{"formula": "Fe2(SeO3)3", "sg": "P63/m", "xc": "PBE+U", "unit cell volume (28 atoms) [Å³]": 432.3}
{"formula": "BaBiTeS2", "sg": "C2", "xc": "r²SCAN+rVV10", "volume of the conventional unit cell [Å³]": 1220, "number of atoms in the cell": 40, "volume per atom [Å³]": 30.51}